half-Heusler ZrIrSb by PET-OMAD => isochoric thermal pressure coefficient γ_V (ML potential, 300 K) 3.23 MPa/K
hexagonal ScNbGaC (P63mc) by PET-OMAD => isochoric thermal pressure coefficient γ_V (ML potential, 300 K) 3.11 MPa/K
WC-type zirconium monotelluride by PET-OMAD => isochoric thermal pressure coefficient γ_V (ML potential, 300 K) 2.65 MPa/K
tetragonal Hf3Si2 (P4/mbm) by PET-OMAD => isochoric thermal pressure coefficient γ_V (ML potential, 300 K) 3.76 MPa/K
CuPt-ordered In2SbAs (R3m) by PET-OMAD => isochoric thermal pressure coefficient γ_V (ML potential, 300 K) 0.63 MPa/K
hexagonal TiVB4 (P6/mmm) by PET-OMAD => isochoric thermal pressure coefficient γ_V (ML potential, 300 K) 4.88 MPa/K
L12 hafnium trialuminide by PET-OMAD => isochoric thermal pressure coefficient γ_V (ML potential, 300 K) 6.11 MPa/K
tetragonal MgIn (P4/mmm) by PET-OMAD => isochoric thermal pressure coefficient γ_V (ML potential, 300 K) 3.54 MPa/K
cubic TiTaOs2 (Fm-3m) by PET-OMAD => isochoric thermal pressure coefficient γ_V (ML potential, 300 K) 5.27 MPa/K
orthorhombic YTcGeSi (Cmcm) by PET-OMAD => isochoric thermal pressure coefficient γ_V (ML potential, 300 K) 3.17 MPa/K
hexagonal CaHgGe (P-62m) by PET-OMAD => isochoric thermal pressure coefficient γ_V (ML potential, 300 K) 3.33 MPa/K